Computed values

- cubic antiperovskite Ba3NBi: PET-OMAD-S (machine-learned potential) volume of the conventional unit cell (Z = 1) 164.8 Å³, volume per atom 32.96 Å³
- orthorhombic CaCdS2O8 (No. 38): DFT (PBEsol) volume of the conventional unit cell 297.7 Å³, number of formula units Z 2